DFT results

Task: estimate the rSCAN result for lead(II) metavanadate (PbV2O6) in P-31m (remark: doubtful).
Answer: mean electron mass 1.80 electron masses

Task: estimate the MGGAC result for CaSrNCl in R3m.
Answer: mean electron mass 0.57 electron masses

Task: estimate the r2SCAN+rVV10 result for Sn2NaSbBr8 in P2/m.
Answer: mean electron mass 0.55 electron masses

Q: What does DFT-r2SCAN give for trizinc tellurate (Zn3TeO6) in C2/c?
A: The mean electron mass is 0.27 electron masses.